Calculated properties

RbZrSF3 (space group Pmma, #51); r²SCAN+rVV10; enthalpy of formation -3.16 eV atom⁻¹
chalcopyrite copper thiogallate; r²SCAN+rVV10; magnetization M 0.00 Bohr magnetons per atom
ordered Ge0.5Sn0.5C (space group P-4m2, #115); LAK; V/N 14.4 A^3/atom
LiAc(SO4)2 (space group P-3m1, #164); r2SCAN; V/N 13.4 A^3/atom
CuSnO2 (space group P4mm), sheet, 1 layer; LDA (remark: doubtful); cleavage energy Ecl 0.46 J/m²
SrLaZn2 intermetallic (space group Fm-3m, #225); r2SCAN; theoretical density 5.38 g/cc; energy relative to the most stable decomposition products 55 meV atom⁻¹; atomisation energy per atom 2.41 eV atom⁻¹; density of states at the Fermi energy 0.60 per eV per atom
InF (space group P4/nmm); r²SCAN+rVV10; theoretical density 5.99 g/cc; energy relative to the most stable decomposition products 19 meV atom⁻¹; atomisation energy per atom 3.64 eV atom⁻¹; density of states at the Fermi energy 0.07 per eV per atom
thallium copper manganese telluride TlCuMn2Te4 (space group Imma, #74); r²SCAN+rVV10; theoretical density 6.85 g/cc; energy relative to the most stable decomposition products 85 meV atom⁻¹; atomisation energy per atom 3.23 eV atom⁻¹; density of states at the Fermi energy 0.39 per eV per atom
V2O3 (divanadium trioxide) (space group C2/m, #12); r²SCAN+U; theoretical density 4.18 g/cc; energy relative to the most stable decomposition products 212 meV atom⁻¹; density of states at the Fermi energy 0.12 per eV per atom; vs experiment: V2O3 (corundum, R-3c): density 4.87 g/cm³ (given as specific gravity)
FeS2O6F2 (space group C2, #5); B3LYP; calculated Eg^dir 3.94 eV; theoretical density 2.66 g/cc
titanium copper germanide Ti6CuGe (space group Pm-3, #200), double counting: fixed, kelvin: 600; PBEsol+DMFT at 600 K with a fixed double counting, paramagnetic; DMFT bandgap Eg in the PM phase 0.0 eV; mass renormalisation factor within DMFT 1.2; coefficient of the T-linear electronic heat capacity per formula unit in DMFT 12.2 mJ/(mol K²); largest long-time local moment (z component, paramagnetic DMFT) 0.2 Bohr magnetons; largest instantaneous local magnetic moment along one axis from DMFT 1.67 Bohr magnetons
yttrium magnesium gallium silicide Y2Mg4Ga2Si (space group Pmc21, #26); r2SCAN; enthalpy of formation -0.45 eV atom⁻¹
zirconium zinc germanide ZrZnGe (space group I4/mmm, #139); r2SCAN; lowest principal resistivity ρ_min at 300 K (phonon scattering only) 23.87 micro-ohm cm; ratio of the largest to the smallest principal resistivity 2.04; r2SCAN electron-phonon resistivity at 77 K in the Ziman approximation 4.04 micro-ohm cm; temperature coefficient of the phonon-limited resistivity at 300 K in r2SCAN 0.367 % per K; r2SCAN Drude scattering time τ at 300 K 9.8 fs; r2SCAN plasma frequency 4.17 eV
NbTaC2 (space group P4/nmm); PBEsol; theoretical density 11.27 g/cc; nearest-neighbor distance averaged over all atoms 2.212 Å; cell parameter a 3.142 Å; c-axis lattice parameter 8.896 Å; mean Nb-site bond distance (CN = 6) 2.226 Å
Lu2Cu3In intermetallic (space group P63/mmc, #194); r2SCAN; theoretical density 10.20 g/cc; energy relative to the most stable decomposition products 94 meV atom⁻¹; atomisation energy per atom 4.07 eV atom⁻¹; density of states at the Fermi energy 0.54 per eV per atom
sodium potassium telluride Na2KTe3 (space group P-62m, #189); PBE; near-Fermi-level density of states (DOS, window half-width ≈ 0.4 eV) 0.422 states/eV per atom